crystal, symmetry, method, volume-normalized absorption cross section of a small nanosphere in water (400–700 nm) [μm²/μm³], volume-normalized absorption cross section of a small nanosphere in water (700–1350 nm) [μm²/μm³]
hexagonal CrN, P63/mmc, r2SCAN meta-GGA, 11, 3.7
trigonal Ba2Rh3, P-3m1, r²SCAN+rVV10, 20, 4.9
monoclinic Sr3Au4Zn7, C2/m, r2SCAN meta-GGA, 21, 3.9
monoclinic Pd5Pt5In2, C2/m, r2SCAN meta-GGA, 17, 3.7
orthorhombic Mg6Ag2Ga, Immm, r2SCAN meta-GGA, 8.4, 1.9
tetragonal Y2Ru4Ge3P, P4mm, r2SCAN meta-GGA, 16, 8.0
WNi6Cu, P4/mmm, r2SCAN meta-GGA, 9.8, 2.4
tetragonal Sc2Au2Ga, P4/mbm, r2SCAN meta-GGA, 16, 4.3
cubic CaYAl4, F-43m, r2SCAN meta-GGA, 13, 6.3
orthorhombic Ni3Cu, Cmmm, r2SCAN meta-GGA, 17, 3.6
orthorhombic In3Ga2Sn3, Immm, r2SCAN meta-GGA, 3.6, 1.1
tetragonal Ti5Os4Be, P4/mmm, r2SCAN meta-GGA, 5.7, 2.1
orthorhombic TaVMo2, Pmma, r2SCAN meta-GGA, 11, 4.2
W2CuAl5, P4/mmm, r2SCAN meta-GGA, 6.1, 2.0
tetragonal RhPdGa, I4mm, r2SCAN meta-GGA, 20, 4.8
tetragonal Zr2Pd9Sb, P4/mmm, r2SCAN meta-GGA, 10, 3.0
tetragonal Ti2CoB2, P4/mbm, r2SCAN meta-GGA, 10, 4.8
tetragonal Cu2AuAl, P4/mmm, r2SCAN meta-GGA, 22, 2.0
rhombohedral LaMgAu4In2, R-3m, r2SCAN meta-GGA, 18, 3.4
hexagonal ScGaAl, P63/mmc, r2SCAN meta-GGA, 12, 4.6
KU2Se6, Immm, r²SCAN+rVV10, 15, 4.3
tetragonal CaAl4, I4/mmm, r2SCAN meta-GGA, 7.6, 4.5
orthorhombic WIr2Pt, Ama2, r2SCAN meta-GGA, 6.6, 3.5
tetragonal Zr3Rh2Ag, P4/mmm, r2SCAN meta-GGA, 23, 4.3
orthorhombic ScTaB4, Immm, r2SCAN meta-GGA, 15, 4.7
Y6SnTe3Se2, C2/m, r²SCAN+rVV10, 19, 17
orthorhombic LaY2Au6, Immm, r2SCAN meta-GGA, 23, 6.8
tetragonal HfPd5Sb, P4/mmm, r2SCAN meta-GGA, 11, 3.6
hexagonal V6BP2, P-62m, r2SCAN meta-GGA, 11, 3.3
monoclinic Mg5InAl, C2/c, r2SCAN meta-GGA, 5.8, 1.8
monoclinic LaRuZn11, C2/m, r2SCAN meta-GGA, 13, 4.3
rhombohedral La8Sb3AsTe4, R-3m, r²SCAN+rVV10, 9.6, 15